Crystal & Space group & Method & Result \\
\hline
CsCl-type SiRu & Pm3̄m & rSCAN & cell volume 24.92 Å³; number of atoms in the cell 2; volume per atom 12.46 Å³ \\
ZrTi2N4 & Cmcm & r2SCAN meta-GGA & volume of the unit cell (28 atoms) 290.4 Å³ \\
rhombohedral BaTiO3 & R3m & revPBE & volume of the conventional unit cell (hexagonal axes) 208.5 Å³; number of formula units Z 3 \\
Hf₂Ge & I4/mcm & HSE06 hybrid DFT & volume of the conventional unit cell 232.0 Å³; number of formula units Z 4; volume per atom 19.34 Å³ \\
chalcopyrite ZnGeP2 & I-42d & MACE-MPA-0 (machine-learned potential) & volume of the unit cell 329.2 Å³; number of atoms in the cell 16 \\
Sr₄VCr₆O₁₆ & Imm2 & PBE+U & cell volume 941.8 Å³; number of formula units Z 2 \\
Mg₃ScGaO₆ & R3m & r²SCAN+D3(BJ)-ATM & volume of the conventional unit cell (hexagonal axes) 375.9 Å³; number of atoms in the cell 33; volume per atom 11.39 Å³ \\
sodium tantalate & Im3̄ & r2SCAN meta-GGA & unit cell volume 472.0 Å³; number of formula units Z 8 \\
Sc₂InTe & P6₃/mmc & PET-OMat-S (machine-learned potential) & volume of the conventional unit cell (Z = 2) 205.5 Å³ \\
CoOs₃Ga & Cm & MACE-MPA-0 (machine-learned potential) & unit cell volume (Z = 2) 134.4 Å³ \\
Cd4Zn4Se3Te5 & Pm & GGA-PBEsol & cell volume (16 atoms) 458.8 Å³ \\
FeAg₂Cu & P4/mmm & TM & volume of the unit cell (4 atoms) 57.01 Å³ \\